Calculated properties

Calculations on BaAuF$_{5}$ in No. 2 with MVS (remark: doubtful) yield a hole mass (harmonic mean over directions) of 1.095 m_e.

With DFT (r2SCAN), we obtain for Cs$_{2}$Y$_{2}$S$_{3}$Te in No. 156 a hole mass (harmonic mean over directions) of 0.500 m_e.

Calculations on Mg$_{2}$Al$_{3}$GaO$_{8}$ in No. 8 with DFT (r2SCAN) yield a hole mass (harmonic mean over directions) of 2.418 m_e, a highest zone-centre vibration of the computed cell of 766.4 cm⁻¹ and an energy of mixing from MgAl2O4 and MgGa2O4 in the R3m structure of 13.73 meV/atom.

Calculations on In$_{2}$B$_{3}$N$_{5}$ in No. 119 with DFT (LDA) (remark: doubtful) yield a hole mass (harmonic mean over directions) of 0.457 m_e.

Calculations on Ag$_{3}$AuCd$_{2}$O$_{8}$ in No. 2 (ε$_{biax}$ = -3.6% in the (010) plane, all other strains zero) with DFT (r2SCAN) (remark: doubtful) yield a hole mass (harmonic mean over directions) of 2.631 m_e.

With DFT-PBEsol, we obtain for MgAl2SnAs4 in I-42m a hole mass (harmonic mean over directions) of 0.190 m_e, a shear modulus (Hill average) of 28.76 GPa, a Young's modulus (Hill average) of 74.56 GPa, an elastic constant C11 of 85.81 GPa, an elastic constant C12 of 48.64 GPa and an elastic constant C13 of 48.24 GPa.

Calculations on DyYV₂O₈ in I-4m2, tetragonal with PBEsol+U (remark: doubtful) yield a hole mass (harmonic mean over directions) of 3.966 m_e.

With DFT-PBEsol, we obtain for Ca$_{2}$ZrTiO$_{6}$ in No. 12 (remark: doubtful: two programs disagree under PBEsol) a hole mass (harmonic mean over directions) of 0.830 m_e.

With DFT (r2SCAN), we obtain for Li$_{2}$AgAuZrS$_{4}$ in No. 23 a hole mass (harmonic mean over directions) of 0.795 m_e.

Calculations on wurtzite AlN in P63mc with MS2 yield a hole mass (harmonic mean over directions) of 0.682 m_e.

Calculations on CrWMn2O8 in C2/m (2 + 2 superlattice) with DFT (r2SCAN) (remark: doubtful) yield a hole mass (harmonic mean over directions) of 1.476 m_e.

Calculations on Mg$_{2}$SnGeP$_{4}$ in No. 82 with DFT-PBEsol yield a hole mass (harmonic mean over directions) of 0.293 m_e.

With MS-PBEl, we obtain for Mg$_{3}$P$_{2}$O$_{8}$ in No. 64 (remark: doubtful) a hole mass (harmonic mean over directions) of 2.747 m_e.

With r2SCAN+D4, we obtain for CuSbS$_{4}$ in No. 15 a hole mass (harmonic mean over directions) of 1.865 m_e.

Calculations on RbTaI$_{6}$ in No. 166 with DFT (r2SCAN) (remark: doubtful: it relaxed to a cell whose proportions differ from the given one's by over 8%) yield a hole mass (harmonic mean over directions) of 1.029 m_e.

With DFT-PBEsol, we obtain for In$_{5}$AlP$_{6}$ in No. 115 a hole mass (harmonic mean over directions) of 0.167 m_e, a shear modulus (Hill average) of 34.04 GPa, a Young's modulus (Hill average) of 87.89 GPa, an elastic constant C11 of 123.4 GPa and an elastic constant C12 of 32.53 GPa.

With DFT (LDA), we obtain for C8H8ClNO6 in P-1 (at 4 GPa) (remark: doubtful) a hole mass (harmonic mean over directions) of 3.545 m_e.

With r2SCAN+D3(BJ), we obtain for Y$_{2}$ScAg$_{3}$O$_{6}$ in No. 12 (remark: doubtful) a hole mass (harmonic mean over directions) of 0.811 m_e.

With DFT (r2SCAN), we obtain for CaHgPH in P63mc a hole mass (harmonic mean over directions) of 0.423 m_e.

With MVS, we obtain for Y$_{3}$Sc$_{2}$AlN$_{6}$ in No. 25 a hole mass (harmonic mean over directions) of 0.388 m_e.

Calculations on β-trisilicon tetranitride (-1.6% [0001] uniaxial strain) with r2SCAN+rVV10 yield a hole mass (harmonic mean over directions) of 1.074 m_e, an energy relative to the unstrained cell of 4.501 meV/atom and a uniaxial stress, positive in tension of -8.785 GPa.

With mBJ, we obtain for Ag$_{2}$HfSO$_{6}$ in No. 225 (remark: doubtful) a hole mass (harmonic mean over directions) of 2.592 m_e.

With DFT-PBEsol, we obtain for Cd$_{2}$AgGaTe$_{4}$ in No. 121 a hole mass (harmonic mean over directions) of 0.130 m_e, a shear modulus (Hill average) of 15.81 GPa, a Young's modulus (Hill average) of 42.47 GPa, an elastic constant C11 of 58.41 GPa and an elastic constant C12 of 38.28 GPa.

With rev-vdW-DF2, we obtain for SrPbHf2O6 in P4/mmm (remark: doubtful) a hole mass (harmonic mean over directions) of 1.518 m_e.